Computed values

r²SCAN run on CaMg2Ni9 (R-3m, rhombohedral), neutral magnesium vacancy, μ_Mg at the Mg-rich limit finished: unrelaxed defect formation energy = 2.72 eV
r²SCAN run on A15 Zr3Au, neutral zirconium vacancy, μ_Zr at the Zr-rich limit finished: unrelaxed defect formation energy = 2.74 eV
r2SCAN+rVV10 run on α-GeSe, neutral germanium vacancy, μ_Ge at the Ge-rich limit finished: unrelaxed defect formation energy = 1.66 eV, net moment change = 0.0 μ_B
r²SCAN run on four-layer hexagonal BaRuO3, neutral ruthenium vacancy, μ_Ru at the Ru-rich limit finished: unrelaxed defect formation energy = 4.70 eV, net moment change = 2.1 μ_B
r²SCAN run on CaCu5-type SrCu5, neutral copper vacancy, under copper-rich conditions, on the 2c site at fractional coordinates 1/3, 2/3, 0 finished: unrelaxed defect formation energy = 0.81 eV, net moment change = 0.0 μ_B
r²SCAN run on L21 Ni2MnAl, neutral aluminum vacancy, μ_Al at the Al-rich limit finished: unrelaxed defect formation energy = 3.17 eV
r²SCAN run on CrB-type YGe, neutral yttrium vacancy, μ_Y at the Y-rich limit finished: unrelaxed defect formation energy = 3.38 eV
r²SCAN run on Ti3O (P-31c, trigonal), neutral titanium vacancy, μ_Ti at the Ti-rich limit finished: unrelaxed defect formation energy = 3.29 eV, net moment change = 0.0 μ_B
r²SCAN run on Y2Cu(SO4)2(TeO3)2 (P-1, triclinic), neutral copper vacancy, μ_Cu at the Cu-rich limit finished: unrelaxed defect formation energy = 4.62 eV
r²SCAN run on CoB (Pnma, orthorhombic), neutral boron vacancy, μ_B at the B-rich limit finished: unrelaxed defect formation energy = 1.80 eV, net moment change = 0.1 μ_B
r²SCAN run on η-carbide-type Zr4Pd2O, neutral zirconium vacancy, 48f site at (0.44, 0.12, 0.12), Zr-rich conditions finished: unrelaxed defect formation energy = 2.37 eV
r²SCAN run on Al4C2SeS (I-4), neutral Se vacancy, Se-rich finished: unrelaxed defect formation energy = 4.38 eV, net moment change = 0.0 μ_B
r²SCAN run on Lu3ScO6 (R-3, rhombohedral), neutral scandium vacancy, under Sc-rich growth conditions, 3a site at x = 0, y = 0, z = 0 finished: unrelaxed defect formation energy = 15.05 eV, net moment change = 1 μ_B
r²SCAN run on ordered W0.5Mo0.5 (Fd-3m, cubic), neutral molybdenum vacancy, μ_Mo at the Mo-rich limit finished: unrelaxed defect formation energy = 3.38 eV, net moment change = 0.0 μ_B